According to PET-OMAD-S (machine-learned potential), GeO6Si2 in C2, No. 5 has a cell volume V of 235.7 Å³ and a number of formula units Z of 2.
According to DFT (PBEsol), GeSb2Te4 in I-4m2, No. 119 has a cell volume V (14 atoms) of 427.1 Å³.
At the PET-MAD-S 1.6+D3(BJ) (machine-learned potential) level, BaF8Ra3 in Pm-3m, No. 221 shows a cell volume V (12 atoms) of 259.2 Å³ and a volume per atom of 21.60 Å³.
According to r2SCAN+SOC, ScZrP2 in I41/amd has a cell volume V of 297.0 Å³ and a number of atoms in the cell of 16.
At the DFT (LDA) level, ordered Mg0.5Zn0.5S0.75Se0.25 in P3m1, No. 156 shows a cell volume V of 168.7 Å³ and a number of atoms in the cell of 8.
At the vdW-DF2 level, ordered Cs0.5Na0.5InSi in P4mm, No. 99 shows a cell volume V of 207.5 Å³ and a number of atoms in the cell of 6.
At the DFT (r2SCAN) level, Hf2N2Ti in C2/m, No. 12 shows a cell volume V (Z = 4) of 260.4 Å³.
According to GFN1-xTB (tight binding), ordered In0.5Ga0.5N in P-4m2, No. 115 has a cell volume V (4 atoms) of 59.33 Å³.